Simulation summary

BaSrYWO₆ in P1̄, no. 2 | r2SCAN+U | electron mass (at 8° from [1−10]) 0.65 m_e | electron mass (at 8° from [110]) 0.74 m_e | electron mass (normal to the ab plane) 24 m_e